Simulation summary

crystal, symmetry, functional, total spin moment per formula unit [μB]
rhombohedral CaRu2HfO6, #155, SCAN, 0.00
orthorhombic CsICl2, #62, r2SCAN+rVV10, 0.00
rhombohedral Pb2MnReO6, #160, r2SCAN+rVV10, 4.0
rhombohedral KZr2TaON3, #160, DFT (PBEsol), 0.00
orthorhombic SrCrMnO4, #59, DFT (r2SCAN), 0.00
monoclinic CoFeF4, #14, r2SCAN+U, 0.00
orthorhombic RaTiO3, #28, r2SCANh, 0.00
rhombohedral Lu2O3, #167, DFT (PBE), 0.00
Ag4Mn3O8, P4132, DFT (r2SCAN), 9.0
CsCoO(BO3), P1, r2SCAN+U, 0.00